Calculated properties

Cu3PtO6 (R3), at 600 K by r2SCAN meta-GGA → cubic-to-harmonic force ratio in percent at classical thermal displacements 22, percent 4-phonon contribution to τ⁻¹ of heat-carrying phonons 8, percentage of lattice thermal conductivity from wave-like tunnelling 10